{"formula": "NbSi", "sg": "Pm-3m", "xc": "MACE-MPA-0 (machine-learned potential)", "unit cell volume [Å³]": 32.84, "number of formula units Z": 1}
{"formula": "CuLaP", "sg": "#194", "xc": "r²SCAN", "volume of the conventional unit cell (Z = 2) [Å³]": 120.1}
{"formula": "Sc4InN5", "sg": "I4/mmm", "xc": "PBEsol", "volume of the conventional unit cell [Å³]": 229.8, "number of atoms in the cell": 20}
{"formula": "silica (SiO2)", "sg": "#181", "xc": "MACE-MPA-0 (machine-learned potential)", "cell volume V (9 atoms) [Å³]": 125.9, "volume per atom [Å³]": 13.98}
{"formula": "GdAuZn2", "sg": "Fm-3m", "xc": "r²SCAN", "unit cell volume [Å³]": 290.4, "number of atoms in the cell": 16, "volume per atom [Å³]": 18.15}
{"formula": "HfTeO3F2", "sg": "#2", "xc": "r2SCAN+rVV10", "cell volume V (Z = 2) [Å³]": 170.7, "volume per atom [Å³]": 12.19}
{"formula": "CrB-type nickel monoboride", "xc": "PBEsol", "volume of the conventional unit cell [Å³]": 62.76, "number of atoms in the cell": 8, "volume per atom [Å³]": 7.845}
{"formula": "In2TlCsICl3", "sg": "#6", "xc": "PBEsol", "cell volume V (8 atoms) [Å³]": 289.4}
{"formula": "87R-silicon carbide", "xc": "SG4", "cell volume V (hexagonal axes, Z = 87) [Å³]": 1785}
{"formula": "rhodium (Rh)", "sg": "#225", "xc": "GFN1-xTB (tight binding)", "volume of the unit cell (4 atoms) [Å³]": 56.94}
{"formula": "CaSrNBr", "sg": "#10", "xc": "LDA", "unit cell volume (Z = 2) [Å³]": 168.6}
{"formula": "Al4Y3LaO12", "sg": "#229", "xc": "MACE-MPA-0 (machine-learned potential)", "volume of the unit cell (Z = 2) [Å³]": 418.4}